{"compound": "tetragonal Ga2Mg4Y", "space_group": "P4_2/mnm, #136", "method": "r2SCAN meta-GGA", "average QTAIM atomic volume of Y [Å^3]": 19.3, "average QTAIM atomic volume of Ga [Å^3]": 45.6}
{"compound": "tetragonal Hf4NiPt", "space_group": "I422, #97", "method": "r2SCAN meta-GGA", "average QTAIM atomic volume of Hf [Å^3]": 17.8, "average QTAIM atomic volume of Ni [Å^3]": 17.2, "average QTAIM atomic volume of Pt [Å^3]": 24.0}